First-principles data

With r2SCAN+D3(BJ), we obtain for MoNbSe4 in No. 8 a conventional cell volume of 251.8 Å³ and a number of formula units Z of 2. With DFT (r2SCAN), we obtain for AlRh4FeSc2B2 in No. 127 a volume of the unit cell (20 atoms) of 251.4 Å³. With r2SCAN+rVV10, we obtain for La3FeBi in P63/mmc a cell volume of 284.7 Å³ and a number of atoms in the cell of 10. Calculations on In3P2 in No. 164 with hybrid DFT (HSE06) yield a unit cell volume of 122.9 Å³, a number of formula units Z of 1 and a volume per atom of 24.59 Å³. With GFN1-xTB (tight binding), we obtain for HfSi2N4 in No. 122 (remark: doubtful: it relaxed to a cell whose proportions differ from the given one's by over 8%) a unit cell volume of 323.5 Å³ and a number of atoms in the cell of 28. With DFT (r2SCAN), we obtain for FeCr2N in No. 194 a unit cell volume of 76.30 Å³ and a number of atoms in the cell of 8. With DFT (r2SCAN), we obtain for AgCd2AlS4 in I-42m a unit-cell volume (16 atoms) of 372.3 Å³. With PET-OMat-S (machine-learned potential), we obtain for CuAsS in No. 164 a conventional cell volume (Z = 2) of 118.0 Å³. With DFT (r2SCAN), we obtain for Hf2ScN in No. 20 a volume of the conventional unit cell of 281.1 Å³ and a number of formula units Z of 4. Calculations on RaAu2SnS4 in Pban with DFT (r2SCAN) yield a cell volume V of 456.8 Å³ and a number of atoms in the cell of 16. With MACE-MPA-0 (machine-learned potential), we obtain for TiWO4 in No. 119 (remark: doubtful: it relaxed to a cell whose proportions differ from the given one's by over 8%) a unit-cell volume of 152.3 Å³ and a number of atoms in the cell of 12. With optB88-vdW, we obtain for SnGe3S2Se6 in Pm a volume of the unit cell of 286.7 Å³ and a number of formula units Z of 1. With DFT (r2SCAN), we obtain for GaScSr2O5 in No. 46 a volume of the unit cell of 510.5 Å³ and a number of formula units Z of 4. With hybrid DFT (HSE06), we obtain for Li2AgAsSe4 in I-42m a volume of the conventional unit cell of 388.6 Å³, a number of formula units Z of 2 and a volume per atom of 24.29 Å³. Calculations on Cd4CaSrSb4 in No. 12 with DFT (PBE) yield a cell volume of 609.5 Å³, a number of formula units Z of 2 and a volume per atom of 30.47 Å³. Calculations on HfAg3NaS4 in No. 215 with hybrid DFT (HSE06) yield a cell volume of 231.7 Å³ and a number of atoms in the cell of 9. With DFT (PBEsol), we obtain for Co2Nb2GeSi in No. 26 a unit cell volume of 160.5 Å³, a number of formula units Z of 2 and a volume per atom of 13.38 Å³. With PET-OMAD-S (machine-learned potential), we obtain for HfTlAlAs2 in P-4m2 a unit cell volume of 129.4 Å³ and a number of formula units Z of 1. Calculations on TiHf in R-3m with PET-OMAD-S (machine-learned potential) yield a volume of the conventional unit cell (hexagonal axes) of 115.4 Å³ and a number of formula units Z of 3. Calculations on CuBGe4N4 in P-43m with hybrid DFT (HSE06) (remark: doubtful: two programs disagree under PBEsol) yield a conventional cell volume (Z = 1) of 269.2 Å³. With DFT (PBEsol), we obtain for B4P3Sb in No. 121 (remark: doubtful: it relaxed to a cell whose proportions differ from the given one's by over 8%) a cell volume of 206.3 Å³, a number of formula units Z of 2 and a volume per atom of 12.89 Å³. With DFT (r2SCAN), we obtain for Pa3CrBa4O12 in No. 229 a conventional cell volume of 657.6 Å³ and a number of formula units Z of 2. With DFT (r2SCAN), we obtain for SiGeO4 in No. 109 a volume of the conventional unit cell of 205.4 Å³, a number of formula units Z of 4 and a volume per atom of 8.559 Å³. With DFT (PBEsol), we obtain for Zn3Cd in No. 25 (remark: doubtful: it relaxed to a cell whose proportions differ from the given one's by over 8%) a cell volume (4 atoms) of 61.15 Å³. With r2SCAN-L, we obtain for Au2InSb in No. 123 a cell volume of 94.50 Å³, a number of formula units Z of 1 and a volume per atom of 23.63 Å³. With HSEsol, we obtain for GaFeCo2 in No. 225 a volume of the conventional unit cell (Z = 4) of 180.8 Å³. With DFT (r2SCAN), we obtain for TiScY2Ge2 in No. 49 a unit cell volume of 265.9 Å³ and a number of formula units Z of 2. Calculations on MnCdNaCl5 in No. 15 with r2SCAN+U+rVV10 yield a unit cell volume (Z = 4) of 816.3 Å³. Calculations on FeMnAc2O6 in No. 2 with r2SCAN+U yield a cell volume V (10 atoms) of 124.7 Å³. With r2SCAN+D4, we obtain for Sc2Br5Cl in Cm a unit cell volume (16 atoms) of 484.8 Å³. With DFT (r2SCAN), we obtain for Hf3Ge2 in No. 127 a cell volume (Z = 2) of 187.5 Å³ and a volume per atom of 18.75 Å³. With r2SCANh, we obtain for WTa2O8 in No. 51 a cell volume V of 569.4 Å³ and a number of formula units Z of 4.